[r2SCAN+rVV10] (100) BaHfN2 surface (space group P21/c): surface semilocal EA = -0.05 eV, surface ionisation energy I at the semilocal level = 1.89 eV
[DFT-r2SCAN] interstitial Cl at the C49-TiSi2(010)/Si0.5Ge0.5(001) interface, 1.62×10¹⁴ per cm² (remark: a lone dopant may differ; an idealized interface; this method failed its lab check): segregation energy E_seg from the Si0.5Ge0.5 interior = -3.17 eV, energy change on moving the dopant from bulk C49-TiSi2 to the interface = -6.70 eV, difference in impurity formation energy, bulk C49-TiSi2 minus bulk Si0.5Ge0.5 = 3.53 eV
[DFT-HSE06] Cr2WF8 (space group P-1): high-frequency relative permittivity = 2.59, refr. index = 1.61, birefringence δ = 0.066, sub-bandgap reflectance = 0.055, electronic polarisability = 11.8 Å³ per formula unit
[DFT-r2SCAN] MoPt2-type VPt2 (space group Immm), (015) surface: E_surf = 2.20 J/m²
[DFT-r2SCAN] β-YF3-type samarium fluoride, at 300 K: 50% quantile of the κL-weighted phonon frequency distribution for a 100 nm grain size = 80 cm⁻¹, 90% quantile of the κL-weighted phonon frequency distribution for a 100 nm grain size = 203 cm⁻¹
[DFT-r2SCAN] Y5Al2Bi (space group I4/mcm): mean interband ε″ (800–2500 nm) = 29
[r2SCAN+rVV10] K2Ca3Cl8 (space group C2/m): conduction-band effective mass along b = 0.46 m_e, effective electron mass at 10° to the c direction = 0.60 m_e, electron effective mass at 10° from the normal to the bc plane = 0.66 m_e
[r2SCAN+U shifted to the HSE06 gap] Ti2TaO6 (space group C2/m): refractive index n along [010] at λ = 589 nm = 1.72, refractive index at 589 nm at 12° to the c axis = 2.48, n(589 nm) at 11° from the a axis = 2.57
[DFT-PBEsol] YAgSn (space group F-43m): density of states within about 0.2 eV of the Fermi energy = 0.132 states/eV per atom, Voigt–Reuss–Hill shear modulus = 38.70 GPa, E_VRH = 99.88 GPa, elastic modulus C11 = 123.5 GPa, elastic modulus C12 = 57.32 GPa, elastic modulus C44 = 42.96 GPa
[r2SCAN+rVV10] francium phosphide (space group P63/mmc): interband imaginary permittivity ε″ at 0.5 eV = 2.4, interband imaginary permittivity ε″ at 0.75 eV = 5.3, interband imaginary permittivity ε″ at 1 eV = 6.4, interband imaginary permittivity ε″ at 1.25 eV = 5.6, interband imaginary permittivity ε″ at 1.5 eV = 4.1, interband imaginary permittivity ε″ at 2 eV = 4.4
[DFT-r2SCAN] SrNi5P2 (space group Immm): B = 119 GPa
[DFT-r2SCAN] (0001) Sr3Mg2In surface (space group P-3m1), top layer Sr, then Mg: workfunction = 2.43 eV